DFT results

Compound & Space group & Case & Method & Remark & Result \\
\hline
Y8FeGa2 & C2/m, No. 12 & - & r²SCAN & - & heat of formation -0.19 eV atom⁻¹ \\
Sr2PdAgP2 & P-6m2, No. 187 & - & r²SCAN & - & width of the hyperbolic frequency range 0.59 eV; mean imaginary part of the interband dielectric function from 800 to 2500 nm 7.4 \\
LaAgSn2 & Cmcm & - & r²SCAN & - & small-sphere absorption in water over the 400–700 nm range 16 μm²/μm³; small-sphere absorption in water over the 700–1350 nm range 4.9 μm²/μm³ \\
HfFe4Pt & F-43m, No. 216 & - & r²SCAN & - & total magnetic moment per atom 1.61 μB/atom \\
NbNF2 & P21/c, No. 14 & - & r2SCAN+rVV10 & - & calculated density 5.10 g/cc; energy relative to the most stable decomposition products 1 meV atom⁻¹; cohesive energy E_c 5.81 eV atom⁻¹ \\
chalcopyrite InGaP2 & I-42d & interstitial Ga, in the growth that favours it most & r2SCAN with HSE06 band edges & further charges may be stable & formation energy (E_F = E_g/2) 3.07 eV \\
AgF3 & Pnma, No. 62 & - & r²SCAN & - & hole mass parallel to the c-axis 0.44 m_0; hole effective mass along [100] 0.69 m_0; hole eff. mass (b direction) 0.81 m_0 \\
CuAlI4 & I-4, No. 82 & - & HSE06 & - & calculated band gap 4.00 eV \\
niobium(110)/TiO2-terminated barium titanate (001) & - & - & r2SCAN+rVV10 & this method failed a lab check: a work of adhesion's change between two substrates & interface separation energy 3.13 J/m^2; work of adhesion (limited to the metal's work of cohesion) 3.13 J/m^2; contact angle θ 74.8 deg \\
amorphous lanthanum silicon oxide (Si/(La+Si) = 0.39) & - & - & r2SCAN+rVV10 & a learned potential made the glass & mass density (ρ) 5.122 g/cc; Young's modulus 80.763 GPa; average cation coordination 5.972; mean bond length 2.284 Å; E_form -3.518 eV atom⁻¹ \\
Ru2Ni & P-3m1, No. 164 & +2.4% biaxial strain in the (0001) plane, other dimensions held & HSE06 & - & density of electronic states g(E) within roughly 0.2 eV on either side of the Fermi level 0.972 states/eV per atom; average Fermi velocity 4.945 10⁵ m/s \\
RbMgZnCl5 & C2/c & - & r2SCAN+rVV10 & - & mean Bader atomic volume of rubidium 26.9 Å3; mean Bader atomic volume of magnesium 5.6 Å3; mean Bader atomic volume of zinc 12.6 Å3; mean Bader atomic volume of chlorine 32.3 Å3 \\
ZnSi2O5 & Pnnm, No. 58 & - & r²SCAN & - & total magnetic moment per atom 0.00 μB/atom \\
ErNiGe2 & Immm, No. 71 & - & r²SCAN & - & interband ε_2 at 3 eV 16; interband ε_2 at 5 eV 11 \\
GaPSe3S & P1 & - & r2SCAN+rVV10 and r2SCAN & - & Frohlich constant for electrons 0.916; electron polaron binding energy 26 meV; conduction-band polaron mass 0.83 m_0; hole polaron coupling constant (Froehlich alpha) 0.887; E_b (hole polaron) 25 meV; polaronic hole mass 0.77 m_0 \\
Ca4TiN4 & P-1, No. 2 & O_N center, site 2i at 0.12 0.17 0.57 & r2SCAN with HSE06 band edges & - & (1+/0) donor level above the valence band 2.24 eV; (1+/0) donor level below the conduction band 0.24 eV \\
Sb3TeSe3 & I-43m & - & r2SCAN+rVV10 & - & cell volume per atom 29.2 Å3/atom \\
BaLaCuS3 & Pnma & at 600 K & r2SCAN+rVV10 & - & phononic part of the thermal conductivity 0.97 W/m-K; lattice thermal conductivity without isotope scattering 0.97 W/m-K; lattice thermal conductivity κ_L for 100 nm grains 0.87 W/m-K; phonon thermal diffusivity 0.59 mm²/s; C_V 1.65 MJ/(m³ K); heat-capacity-weighted phonon–phonon linewidth in per cent of frequency 6.9 \\
elpasolite-type K2NaGaF6 & Fm-3m, No. 225 & - & r²SCAN & - & energy above the hull (EAH) 0.0 meV atom⁻¹; cohesive energy E_c 4.18 eV atom⁻¹; calculated density 3.42 g/cc \\
HgCdS2 & I-42d & - & r2SCAN+rVV10 & - & phonon free energy at 50 K 28 meV atom⁻¹; phonon free energy at 100 K 20 meV atom⁻¹; phonon free energy at 200 K -6 meV atom⁻¹; phonon free energy at 298 K -43 meV atom⁻¹; phonon free energy at 600 K -199 meV atom⁻¹; phonon free energy at 1000 K -465 meV atom⁻¹ \\
C24H22O12P4Rb2 & P-1, No. 2 & - & HSE06 & - & calculated direct band gap 3.90 eV; calculated energy gap including spin-orbit interaction 3.89 eV \\
La4Te3S & R-3m, No. 166 & - & r2SCAN+rVV10 & - & wavelength at the reflectance minimum 480 nm; reflectivity at the dip 14 % \\
TiNb14Al & P4/mmm, No. 123 & - & r²SCAN & - & Nb–Nb nearest-neighbor distance 2.82 Å; Ti–Nb nearest-neighbor distance 2.85 Å; Nb–Al nearest-neighbor distance 2.88 Å \\
cubic CaZrF6 & Fm-3m, No. 225 & - & DD-RSH-CAM & - & calculated band gap 14.41 eV \\
CaRe2O8 & P-3m1, No. 164 & on the lattice of CaMn2O8 & PET-OMat-S+D3(BJ) (machine-learned potential) & - & lowest zone-center optical phonon frequency (negative if imaginary) 51.59 cm⁻¹ \\
CaPdAl3 & I4mm, No. 107 & - & r²SCAN & - & CIELAB lightness 83; CIELAB a* 5; b* value 11; C* (CIELAB color) 12 \\
MgHgSe2 & P-4m2 & Al on Mg's site, in the growth that favours it most & r2SCAN+rVV10 with HSE06 band edges & - & formation energy (E_F = E_g/2) -0.38 eV \\
Zn2Sn2Sb3P & C2, No. 5 & - & Boltzmann equation in r2SCAN+rVV10 & - & ratio of coherence conductivity κ_c to total lattice thermal conductivity κ_L at 300 K (BTE with the r2SCAN functional) 0.58 %; ratio of maximum to minimum directional lattice thermal conductivity at 300 K from the Boltzmann transport equation with the r2SCAN functional 1.08; minimum over directions of the lattice thermal conductivity κ_l at 300 K from r2SCAN Boltzmann transport 10.17 W/m-K; r2SCAN BTE mode-averaged phonon linewidth normalized by frequency at 300 K 0.79 %; isotropic average of the lattice thermal conductivity tensor at 300 K (Boltzmann transport, r2SCAN meta-GGA) 10.54 W/m-K \\
Bi2FeHfO6 & P21/c & - & r2SCAN+U & - & magnitude of the Fe spin magnetic moment with spin-orbit coupling 3.46 μ_B \\
NaBa3NbO6 & R-3c, No. 167 & - & r²SCAN & - & constant-volume temperature coefficient of the bandgap at 300 K -0.71 meV/K; electron-phonon zero-point renormalization of the band gap (fixed lattice) -531 meV; explicit electron-phonon contribution to the E_g shift at 300 K (zero-point plus thermal) -645 meV \\
KCu4Au4 & Cmmm, No. 65 & - & r2SCAN+rVV10 & - & shear modulus 24 GPa; Young's modulus 65 GPa \\
Mn6O & P-31m, No. 162 & - & PET-OMat-S (machine-learned potential) & doubtful: it relaxed to a cell whose proportions differ from the given one's by over 8% & lowest zone-center optical phonon frequency (negative if imaginary) 97.28 cm⁻¹ \\